Calculated properties

Compound, Space group, Theory, Result, measured
Ag1 Bi1 Ca1 Te3, "P2_1/m, no. 11", r²SCAN+rVV10, energy above hull 64 meV/atom; cohesive energy 3.28 eV/atom; density 6.67 g/cm³; formation energy with spin-orbit coupling -0.666 eV/atom, -
Hf1 Mg1 Se3, "Cmc2_1, no. 36", r²SCAN+rVV10, energy above hull 101 meV/atom; cohesive energy 4.74 eV/atom; density 5.98 g/cm³; formation energy with spin-orbit coupling -1.414 eV/atom, -
Cd1 F6 K2 Li2, "C2/m, no. 12", r2SCAN, energy above hull 69 meV/atom; cohesive energy 3.87 eV/atom; density 3.19 g/cm³, -
CaAgCoCl5, C2/c, r²SCAN+U+rVV10, energy above hull 81 meV/atom; density 3.10 g/cm³, -
C11H10F3IN2O3S, "P-1, no. 2", r²SCAN+rVV10, energy above hull 313 meV/atom; cohesive energy 4.71 eV/atom; density 2.04 g/cm³; formation energy with spin-orbit coupling -0.405 eV/atom, -
I1 O8 Sc2 Tl1, "Cmmm, no. 65", r2SCAN, energy above hull 0.0 meV/atom; cohesive energy 4.73 eV/atom; density 6.13 g/cm³; formation energy with spin-orbit coupling -1.868 eV/atom, -
Ba1 F10 Ti2, "C2/c, no. 15", r2SCAN, energy above hull 32 meV/atom; cohesive energy 5.36 eV/atom; density 3.95 g/cm³, -
elpasolite Cs2NaLaBr6, "Fm-3m, no. 225", r²SCAN+rVV10, energy above hull 24 meV/atom; cohesive energy 3.69 eV/atom; density 4.00 g/cm³, "Cs2NaLaBr6 (elpasolite): density 3.9 g/cm³ (approximate value, Ce-doped)"
Ba4 Ca1 O15 Zr5, "I-42m, no. 121", r2SCAN, energy above hull 29 meV/atom; cohesive energy 6.82 eV/atom; density 5.88 g/cm³, -
B2 Ba1 Hf1 O6, "R-3, no. 148", r2SCAN, energy above hull 0.0 meV/atom; cohesive energy 6.99 eV/atom; density 5.53 g/cm³; formation energy with spin-orbit coupling -3.205 eV/atom, -
C10H8Br4N2Pt, "Pc, no. 7", r²SCAN+rVV10, energy above hull 223 meV/atom; cohesive energy 4.81 eV/atom; density 3.25 g/cm³; formation energy with spin-orbit coupling -0.109 eV/atom, -
Cu3ScTe3, R-3, r2SCAN, energy above hull 48 meV/atom; cohesive energy 3.73 eV/atom; density 6.50 g/cm³; formation energy with spin-orbit coupling -0.506 eV/atom, -
As1 Ca2 P1 Zn1, "Cmc2_1, no. 36", r2SCAN, energy above hull 5 meV/atom; cohesive energy 3.53 eV/atom; density 3.67 g/cm³, -
H6 In1 K2 Na1, "Fm-3m, no. 225", r2SCAN, energy above hull 16 meV/atom; cohesive energy 2.11 eV/atom; density 2.50 g/cm³, -
La2 N6 Np1 Ta1, "P2_1/c, no. 14", r2SCAN, energy above hull 58 meV/atom; cohesive energy 6.33 eV/atom; density 9.32 g/cm³; formation energy with spin-orbit coupling -1.473 eV/atom, -
C2H8Li2N8O8, C2/c, r²SCAN+rVV10, energy above hull 416 meV/atom; cohesive energy 4.10 eV/atom; density 1.94 g/cm³, -